{"compound": "LiYbNb2O6F", "space_group": "I-4m2", "method": "r2SCAN", "unit cell volume (22 atoms) [Å³]": 289.7, "volume per atom [Å³]": 13.17}
{"compound": "zinc-blende CSn", "method": "LDA", "unit cell volume (Z = 4) [Å³]": 126.6}
{"compound": "YMg3N3", "space_group": "P63/mmc", "method": "r2SCAN", "conventional cell volume (14 atoms) [Å³]": 183.8, "volume per atom [Å³]": 13.13}
{"compound": "C6GeSi5", "space_group": "No. 156", "method": "GFN1-xTB (tight binding)", "unit cell volume [Å³]": 137.3, "number of atoms in the cell": 12}
{"compound": "Ag2GaISe2", "space_group": "No. 119", "method": "r2SCAN+rVV10", "unit-cell volume [Å³]": 327.0, "number of formula units Z": 2}
{"compound": "(C2H3N3)2(I2)", "space_group": "P-1", "method": "r2SCAN+D4", "unit cell volume (Z = 1) [Å³]": 248.2}
{"compound": "TiAgAl intermetallic", "space_group": "No. 194", "method": "PET-OMat-S (machine-learned potential)", "unit cell volume [Å³]": 100.6, "number of formula units Z": 2}
{"compound": "Cu4Zn3Al intermetallic", "space_group": "No. 139", "method": "WC", "conventional cell volume (Z = 2) [Å³]": 196.2}
{"compound": "PtNiAl3 intermetallic", "space_group": "No. 156", "method": "r2SCAN+rVV10", "cell volume V (5 atoms) [Å³]": 73.46}
{"compound": "FeCrN2 (iron chromium nitride)", "space_group": "No. 122", "method": "r2SCAN", "volume of the unit cell (Z = 4) [Å³]": 173.1}
{"compound": "SnMoS4 (tin molybdenum sulfide)", "space_group": "No. 187", "method": "rVV10", "unit cell volume (Z = 1) [Å³]": 124.0}
{"compound": "In4P3Sb", "space_group": "No. 215", "method": "LAK", "unit cell volume [Å³]": 233.7, "number of formula units Z": 1}